Simulation summary

ThAu2K2Te4 [C2/m, no. 12] by r²SCAN+rVV10 → distance to the next valence band 0.39 eV
Ac2(CN2)NCl [Cmmm] by DFT (r2SCAN) → distance to the next valence band 0.45 eV